Simulation summary

HSE06+SOC predicts that the InxAl1−xN (x = 0.3125)/InxAl1−xN (x = 0.125) interface on a (0001) In0.3125Al0.6875N substrate has a conduction band offset of In0.125Al0.875N with respect to In0.3125Al0.6875N of 0.805 eV, a calculated E_g(In0.3125Al0.6875N) of 2.95 eV and a calculated E_g(In0.125Al0.875N) of 4.10 eV.
PBEsol+DMFT at 600 K with a fixed double counting, paramagnetic predicts that MnAlB [Cmcm, no. 63] (double counting: fixed, bands: pbesol, kelvin: 600) has a DMFT gap in the paramagnetic phase of 0.0 eV, a DMFT quasiparticle mass enhancement m*/m_b of 2.80, a DMFT Sommerfeld coefficient per mole of formula units of 25.6 mJ/(mol K²), a largest PM-state long-lived site magnetic moment along one axis calculated with DMFT of 1.10 μB and a maximum DMFT instantaneous local moment √⟨m_z²⟩ of 2.16 μB.
HSE06 predicts that Sc4SiTe3 [I4/mmm, no. 139] has a calculated bandgap of 0.00 eV.
r²SCAN+rVV10 gives ThH2Cl2 [R-3m] a CBM effective mass of 2.10 m_0.
r²SCAN gives the 121Sb Mössbauer spectrum of Sr2NiCu3Sb4 [P-4m2] a site-averaged isomer shift δ_IS (rel. to InSb) of 0.29 mm/s.
r²SCAN+U+rVV10 gives KCo2CrCl8 [R-3, no. 148] an E_above_hull of 79 meV per atom and a density ρ of 2.90 g/cm3.
HSE06 predicts that AgCu6In [P-6m2, no. 187] has a volume per atom of 13.9 Å³ per atom.
r²SCAN gives CmIrO4 [P21/c] a resistivity–mean free path product along the worst axis of 97.0 ×10⁻¹⁶ Ω m² and a degree of transport spin polarisation of 100 %.
LAK predicts that cubic perovskite BaMoO3 [Pm-3m] (-1% uniaxial strain along [111]) has a calculated bandgap of 0.00 eV.
HSE06 predicts that C14H10O2N2Br2 [P-1, no. 2] has a calculated bandgap of 2.55 eV.
r²SCAN with HSE06 band edges gives lanthanum incorporated on the calcium sublattice in Ca2GeSiN4 [I-4, no. 82] (site 2a at 0 0 0) (remark: further charges may be stable) a transition level ε(-1/+1) measured from the VBM of 3.88 eV, a transition level ε(-1/+1) measured down from the CBM of 1.12 eV, a transition level ε(-3/-1) measured from the VBM of 4.26 eV and a transition level ε(-3/-1) measured down from the CBM of 0.75 eV.
r²SCAN gives Al2O3 [Pnma] a calculated bandgap of 4.22 eV. In the lab, Al2O3 (α, R-3c) shows a band gap of 8.7 eV (single crystal).